[r2SCAN meta-GGA] GaGeMn2 (I4mm): total magnetic moment = 0.02 μB/formula unit
[GGA-PBE] CrN2Zr (P4/mmm) (remark: another spin order may be lower): net magnetic moment = 2.84 μB per formula unit
[r2SCAN+D3] IrNSr (P42/mmc): net moment = 0.00 μB/formula unit
[r2SCAN+U] F6Fe2Na (P2) (remark: the magnetic order is undecided): net moment per formula unit = 1.00 μB
[PW91] AsBaMoO8P (Cm) (remark: another spin order may be lower): total magnetic moment per formula unit = 2.00 μB
[r2SCAN meta-GGA] La2PdSi3 (Fmmm): magnetic moment = 0.00 μB/formula unit
[r2SCAN+rVV10] chalcopyrite CuGaSe2: net moment = 0.00 μB/formula unit
[r2SCANh] HgMgSe2 (Pmn21): net magnetic moment = 0.00 μB/formula unit